Calculated properties

BaRhPd2Ga4 (R-3m) by DFT (r2SCAN) -> K0 83 GPa